DFT results

With r2SCAN+rVV10, we obtain for SnO2(101) on a SnWO4(010) substrate a work of separation (WoS) of 0.90 J m⁻² and a shortest nearest-neighbour distance across the interface of 2.01 angstrom. Calculations on Pm-3m Ca3SnO(110) on F-43m GaP(110) with r2SCAN+rVV10 yield a work of separation (WoS) of 1.10 J m⁻², a shortest nearest-neighbour distance across the interface of 2.71 angstrom and an interface dipole potential step ΔV of -2.18 eV. Calculations on CoS2(100) on a Cu3Au(100) substrate with r2SCAN+rVV10 yield a work of separation (WoS) of 1.56 J m⁻², a shortest nearest-neighbour distance across the interface of 2.30 angstrom and a contact potential of -0.24 eV. With r2SCAN+rVV10, we obtain for Ta2Se(001) on a hexagonal GaN(11-20) substrate (remark: this method failed a lab check: work of separation) a work of separation (WoS) of 0.425 J m⁻². Calculations on Fm-3m NaCl(110) on Pnma YFeO3(001) with r2SCAN+rVV10 yield a work of separation (WoS) of 1.10 J m⁻², a shortest nearest-neighbour distance across the interface of 2.34 angstrom and an interface dipole potential step ΔV of -0.362 eV. With r2SCAN+rVV10, we obtain for CuAu3(100) on a Cs2HgO2(001) substrate (remark: this method failed a lab check: work of separation) a work of separation (WoS) of 0.41 J m⁻². Calculations on Gd2BiO2(101) on a hexagonal C(0001) substrate with r2SCAN+rVV10 yield a work of separation (WoS) of 0.502 J m⁻², a shortest nearest-neighbour distance across the interface of 2.83 angstrom and a contact potential of -2.23 eV. Calculations on Ag(100) on a ThSe(100) substrate with r2SCAN+rVV10 yield a work of separation (WoS) of 1.38 J m⁻², a shortest nearest-neighbour distance across the interface of 3.26 angstrom and a contact potential of 1.67 eV. With r2SCAN+rVV10, we obtain for Ba3P14(10-1) on a Cu2CdSiS4(110) substrate, fit 2 a work of separation (WoS) of 0.389 J m⁻², a shortest nearest-neighbour distance across the interface of 2.31 angstrom and an interface dipole potential step ΔV of -1.07 eV. Calculations on YNiSb(100) on a PrOBr(001) substrate with r2SCAN+rVV10 yield a work of separation (WoS) of 0.42 J m⁻², a shortest nearest-neighbour distance across the interface of 2.46 angstrom and an interface dipole potential step ΔV of 0.34 eV. Calculations on PbI2(0001) [4H polytype] on a CuInS2(110) substrate with r2SCAN+rVV10 yield a work of separation (WoS) of 0.219 J m⁻², a shortest nearest-neighbour distance across the interface of 3.31 angstrom and an interface dipole potential step ΔV of -0.449 eV. With r2SCAN+rVV10, we obtain for Pm-3m ScAl3(100) on Pm-3m TiRu(100) a work of separation (WoS) of 4.93 J m⁻², a shortest nearest-neighbour distance across the interface of 2.44 angstrom and a contact potential of 0.52 eV. With r2SCAN+rVV10, we obtain for Mg2Sn(110) on a TbN(100) substrate, fit 2 a work of separation (WoS) of 0.856 J m⁻², a shortest nearest-neighbour distance across the interface of 2.18 angstrom and an interface dipole potential step ΔV of 1.12 eV. With r2SCAN+rVV10, we obtain for Fm-3m Cu(111) on R-3m Ba3As2O8(0001) (remark: this method failed a lab check: work of separation) a work of separation (WoS) of 0.415 J m⁻². Calculations on rhombohedral GeTe(11-20) on a HfSiO4(100) substrate with r2SCAN+rVV10 yield a work of separation (WoS) of 0.697 J m⁻², a shortest nearest-neighbour distance across the interface of 2.05 angstrom and an interface dipole potential step ΔV of 0.135 eV. Calculations on Au(100) on a RbCl(100) substrate with r2SCAN+rVV10 (remark: this method failed a lab check: work of separation) yield a work of separation (WoS) of 0.406 J m⁻².